Be2SiO4 in R-3, #148 | HSE06+D3 | unit cell volume (hexagonal axes): 1087 Å³ | number of formula units Z: 18 | volume per atom: 8.630 Å³
intermetallic HfTiCrMn3 in P6_3mc, #186 | DFT (r2SCAN) | unit cell volume: 177.8 Å³ | number of atoms in the cell: 12
wurtzite BP | PET-OMAD-S (machine-learned potential) | unit cell volume (4 atoms): 46.23 Å³
BaY2SnSe6 (barium yttrium tin selenide) in Pnnm, #58 | DFT (r2SCAN) | unit cell volume (40 atoms): 1060 Å³
intermetallic MoMnCo6 in P-6m2, #187 | DFT (r2SCAN) (remark: doubtful) | unit cell volume (Z = 1): 91.09 Å³
Co5BSi2 in I4/mcm, #140 | SevenNet-l3i5 (machine-learned potential) | unit cell volume: 319.6 Å³ | number of atoms in the cell: 32
intermetallic LuOs2In in Fm-3m, #225 | DFT (r2SCAN) | unit cell volume: 280.2 Å³ | number of atoms in the cell: 16
intermetallic Zr2RuZn2 in I4/mmm, #139 | PET-OMat-S (machine-learned potential) | unit cell volume: 177.1 Å³ | number of atoms in the cell: 10